Simulation summary

| Formula | Space group | Functional | Result | measured |
|---|---|---|---|---|
| H6MnNaSr2 | Fm-3m | r2SCAN shifted to the HSE06 gap | long-wavelength refractive index 2.07; electronic contribution to the dielectric constant 4.28; n(589 nm) 2.15; Vd 17; direct optical absorption onset E_onset at 1 μm⁻¹ 3.33 eV; calculated absorption edge offset above Eg 0.27 eV | - |
| Rb2CdSnBr6 | R-3 | r2SCAN+rVV10 shifted to the HSE06 gap | long-wavelength refractive index 2.04; electronic contribution to the dielectric constant 4.15; n(589 nm) 2.19; optical anisotropy Δn in the long-wavelength limit 0.041; birefringence at 589 nm 0.051; direct optical absorption onset E_onset at 1 μm⁻¹ 2.93 eV | - |
| AuNa2NpO6 | C2/m | r2SCAN shifted to the HSE06 gap | long-wavelength refractive index 2.23; electronic contribution to the dielectric constant 4.96; n(589 nm) 2.43; optical anisotropy Δn in the long-wavelength limit 0.364; birefringence at 589 nm 0.572; direct optical absorption onset E_onset at 1 μm⁻¹ 2.30 eV | - |
| BaBiSe3 | P212121 | r2SCAN shifted to the HSE06 gap + spin-orbit coupling | long-wavelength refractive index 3.36; electronic contribution to the dielectric constant 11.3; n(589 nm) 3.37; optical anisotropy Δn in the long-wavelength limit 0.579; birefringence at 589 nm 0.182; direct optical absorption onset E_onset at 1 μm⁻¹ 1.21 eV | - |
| Rb2NbSe2S | C2/m | r2SCAN+rVV10 shifted to the HSE06 gap | long-wavelength refractive index 2.14; electronic contribution to the dielectric constant 4.59; n(589 nm) 2.35; optical anisotropy Δn in the long-wavelength limit 0.240; birefringence at 589 nm 0.350; direct optical absorption onset E_onset at 1 μm⁻¹ 2.07 eV | - |
| ZnSnTeO6 | P-31c | r2SCAN shifted to the HSE06 gap | long-wavelength refractive index 1.94; electronic contribution to the dielectric constant 3.77; n(589 nm) 1.98; optical anisotropy Δn in the long-wavelength limit 0.069; birefringence at 589 nm 0.065; Vd 33 | - |
| PbMoCl6 | C2/c | r2SCAN+U+rVV10 shifted to the HSE06 gap | long-wavelength refractive index 2.21; electronic contribution to the dielectric constant 4.88; n(589 nm) 2.40; optical anisotropy Δn in the long-wavelength limit 0.174; birefringence at 589 nm 0.429; direct optical absorption onset E_onset at 1 μm⁻¹ 1.61 eV | - |
| Cl4RbRe | Cmcm | r2SCAN+rVV10 shifted to the HSE06 gap | long-wavelength refractive index 2.25; electronic contribution to the dielectric constant 5.08; n(589 nm) 1.84; optical anisotropy Δn in the long-wavelength limit 0.154; birefringence at 589 nm 0.834; direct optical absorption onset E_onset at 1 μm⁻¹ 1.67 eV | - |
| titanium(IV) iodate (Ti(IO3)4) | P-1 | r2SCAN shifted to the HSE06 gap | long-wavelength refractive index 2.10; electronic contribution to the dielectric constant 4.43; n(589 nm) 2.18; optical anisotropy Δn in the long-wavelength limit 0.211; birefringence at 589 nm 0.246; Vd 19 | - |
| Cl4LiPd | P21/c | r2SCAN+rVV10 shifted to the HSE06 gap | long-wavelength refractive index 2.27; electronic contribution to the dielectric constant 5.16; n(589 nm) 3.35; optical anisotropy Δn in the long-wavelength limit 0.220; birefringence at 589 nm 2.067; direct optical absorption onset E_onset at 1 μm⁻¹ 2.02 eV | - |
| FeTiF6 | P-1 | r2SCAN+U shifted to the HSE06 gap | long-wavelength refractive index 1.64; electronic contribution to the dielectric constant 2.69; n(589 nm) 1.80; optical anisotropy Δn in the long-wavelength limit 0.089; birefringence at 589 nm 0.290; direct optical absorption onset E_onset at 1 μm⁻¹ 2.25 eV | - |
| magnesium carbonate (MgCO3) | P321 | r2SCAN shifted to the HSE06 gap | long-wavelength refractive index 1.64; electronic contribution to the dielectric constant 2.67; n(589 nm) 1.65; optical anisotropy Δn in the long-wavelength limit 0.188; birefringence at 589 nm 0.197; Vd 71 | MgCO3 (magnesite, R-3c): size of the birefringence 0.2 (at 589 nm); MgCO3 (trigonal): refractive index 1.7 (at 589 nm, higher of two listed values) |
| BrCdCl3Sn | Cmcm | r2SCAN+rVV10 shifted to the HSE06 gap | long-wavelength refractive index 2.08; electronic contribution to the dielectric constant 4.34; n(589 nm) 2.18; optical anisotropy Δn in the long-wavelength limit 0.100; birefringence at 589 nm 0.171; Vd 13 | - |
| CeF6Ni | Fm-3m | r2SCAN+U shifted to the HSE06 gap | long-wavelength refractive index 1.56; electronic contribution to the dielectric constant 2.44; n(589 nm) 1.61; Vd 13; direct optical absorption onset E_onset at 1 μm⁻¹ 3.37 eV; calculated absorption edge offset above Eg 0.17 eV | - |
| corundum-type rhodium(III) oxide | - | r2SCAN shifted to the HSE06 gap | long-wavelength refractive index 3.20; electronic contribution to the dielectric constant 10.2; n(589 nm) 3.61; optical anisotropy Δn in the long-wavelength limit 0.103; birefringence at 589 nm 0.166; direct optical absorption onset E_onset at 1 μm⁻¹ 2.71 eV | - |
| C13H8AgF3N4O3S2 | P-1 | r2SCAN+rVV10 shifted to the HSE06 gap | long-wavelength refractive index 1.84; electronic contribution to the dielectric constant 3.39; n(589 nm) 1.91; optical anisotropy Δn in the long-wavelength limit 0.484; birefringence at 589 nm 0.583; Vd 13 | - |
| F6KTcTl | P-31c | r2SCAN shifted to the HSE06 gap | long-wavelength refractive index 1.58; electronic contribution to the dielectric constant 2.51; n(589 nm) 1.60; optical anisotropy Δn in the long-wavelength limit 0.014; birefringence at 589 nm 0.014; Vd 42 | - |
| BiNa4Np3S8 | R-3m | r2SCAN shifted to the HSE06 gap | long-wavelength refractive index 2.54; electronic contribution to the dielectric constant 6.45; n(589 nm) 2.64; optical anisotropy Δn in the long-wavelength limit 0.373; birefringence at 589 nm 0.223; direct optical absorption onset E_onset at 1 μm⁻¹ 1.68 eV | - |
| C9H18CoN3OS2 | P-1 | r2SCAN+rVV10 shifted to the HSE06 gap | long-wavelength refractive index 1.89; electronic contribution to the dielectric constant 3.57; n(589 nm) 1.98; optical anisotropy Δn in the long-wavelength limit 0.171; birefringence at 589 nm 0.272; direct optical absorption onset E_onset at 1 μm⁻¹ 2.88 eV | - |
| Ca2MnV2O8·2H2O | P-1 | r2SCAN+U shifted to the HSE06 gap | long-wavelength refractive index 1.91; electronic contribution to the dielectric constant 3.65; n(589 nm) 1.96; optical anisotropy Δn in the long-wavelength limit 0.049; birefringence at 589 nm 0.063; Vd 24 | - |
| BrCl6KV | C2 | r2SCAN+rVV10 shifted to the HSE06 gap | long-wavelength refractive index 1.93; electronic contribution to the dielectric constant 3.72; n(589 nm) 2.04; optical anisotropy Δn in the long-wavelength limit 0.440; birefringence at 589 nm 0.510; direct optical absorption onset E_onset at 1 μm⁻¹ 2.38 eV | - |
| DyO2SeTb | P3m1 | r2SCAN shifted to the HSE06 gap | long-wavelength refractive index 2.25; electronic contribution to the dielectric constant 5.05; n(589 nm) 2.32; optical anisotropy Δn in the long-wavelength limit 0.035; birefringence at 589 nm 0.036; Vd 24 | - |
| C20H13ClO2S | P-1 | r2SCAN+rVV10 shifted to the HSE06 gap | long-wavelength refractive index 1.91; electronic contribution to the dielectric constant 3.66; n(589 nm) 2.01; optical anisotropy Δn in the long-wavelength limit 0.472; birefringence at 589 nm 0.604; Vd 11 | - |
| GeLa3NaS7 | P63 | r2SCAN shifted to the HSE06 gap | long-wavelength refractive index 2.47; electronic contribution to the dielectric constant 6.09; n(589 nm) 2.61; optical anisotropy Δn in the long-wavelength limit 0.016; birefringence at 589 nm 0.019; Vd 13 | - |